Simulation summary

With r²SCAN, we obtain for rhombohedral bismuth scandium oxide (BiScO3) in R3c a volume of the unit cell (hexagonal axes, 30 atoms) of 413.7 Å³.
Calculations on Cs2NaInBi2 in Ibam with r²SCAN yield a volume of the conventional unit cell of 1005 Å³ and a number of formula units Z of 4.
Calculations on monoclinic Ge2BiSbTe5 in Cm with MACE-MPA-0 (machine-learned potential) yield a conventional cell volume of 596.8 Å³ and a number of atoms in the cell of 18.
With PET-OMAD-S+D3(BJ) (machine-learned potential), we obtain for cubic sodium gold selenide (NaAuSe) in F-43m a cell volume (Z = 4) of 245.4 Å³ and a volume per atom of 20.45 Å³.
Calculations on AsNbO4 in P-1 with HSE06+D3 yield a unit cell volume (Z = 2) of 166.4 Å³ and a volume per atom of 13.87 Å³.
Calculations on trigonal ordered K1.5Na0.5CoCl4 in P-3m1 with r2SCAN+U+rVV10 yield a unit cell volume (14 atoms) of 384.0 Å³.
With r2SCAN+rVV10, we obtain for KZnPS4 in I-4 a unit cell volume (14 atoms) of 329.4 Å³.
Calculations on orthorhombic Pt-In compound Pt5In in Cmmm with r²SCAN yield a cell volume V of 190.6 Å³ and a number of atoms in the cell of 12.
Calculations on Na6HfO5 in I4mm with HSE yield a unit cell volume (Z = 2) of 317.5 Å³.
With r²SCAN, we obtain for orthorhombic tungsten ruthenium oxide (WRu3O8) in Pmmm a conventional cell volume of 128.7 Å³ and a number of formula units Z of 1.
Calculations on orthorhombic LaSb3Te7Se2 in C2221 with r²SCAN yield a volume of the conventional unit cell of 1874 Å³, a number of atoms in the cell of 52 and a volume per atom of 36.03 Å³.
With PET-OMat-S (machine-learned potential), we obtain for wurtzite InN in P63mc a unit-cell volume of 64.35 Å³ and a number of atoms in the cell of 4.
With r²SCAN, we obtain for Sn2SbO6 in P42/mnm a unit-cell volume (Z = 2) of 226.6 Å³.
With r²SCAN, we obtain for orthorhombic ordered Sn0.5Ge0.5O2 in Cmmm a volume of the unit cell (12 atoms) of 128.4 Å³.
With GGA-PBE, we obtain for cubic Cr-Ga-Al compound Cr4Ga4Al13 in F-43m a conventional cell volume (Z = 4) of 1362 Å³.
With r²SCAN, we obtain for monoclinic Mg4Zr4Ta2Mo6In2C9 in C2/m a cell volume of 776.5 Å³, a number of atoms in the cell of 54 and a volume per atom of 14.38 Å³.
With GGA-PBEsol, we obtain for trigonal Te in P3121 (remark: doubtful: it relaxed to a cell whose proportions differ from the given one's by over 8%) a volume of the unit cell of 96.10 Å³, a number of atoms in the cell of 3 and a volume per atom of 32.03 Å³.
With GGA-PBEsol, we obtain for rhombohedral scandium indium sulfide (ScIn3S6) in R3 a conventional cell volume (hexagonal axes, 30 atoms) of 649.8 Å³ and a volume per atom of 21.66 Å³.
Calculations on triclinic cerium titanium oxide (CeTi2O5) in P-1 with r2SCAN+U yield a cell volume V (16 atoms) of 217.9 Å³.
With r2SCAN+rVV10, we obtain for tetragonal sodium thallium sulfide (NaTlS) in P4/nmm a volume of the unit cell (Z = 2) of 148.9 Å³.
Calculations on cubic cesium cobalt thallium hydride (Cs2CoTlH6) in Fm-3m with r²SCAN yield a cell volume of 638.0 Å³ and a number of atoms in the cell of 40.
Calculations on NbTcAl in Cmcm with r²SCAN yield a conventional cell volume of 375.6 Å³ and a number of atoms in the cell of 24.
With r²SCAN, we obtain for CaIn2 in Imma a volume of the conventional unit cell of 327.8 Å³, a number of formula units Z of 4 and a volume per atom of 27.32 Å³.
With r²SCAN, we obtain for La2AgZnSb4 in P-4m2 a volume of the conventional unit cell (Z = 1) of 213.4 Å³.